crystal  symmetry  method  electron density-of-states effective mass [m₀]  electron effective density of states (Nc) at 300 K [per cm³]  splitting between the lowest and second-lowest conduction bands [eV]  hole eff. mass [m₀]  density of states effective mass of holes [m₀]  VB effective density of states at 300 K [per cm³]
Li2BeB2O5  C2/c  DFT-r2SCAN  0.71  1.5e+19  0.93  5.5  9.4  7.2e+20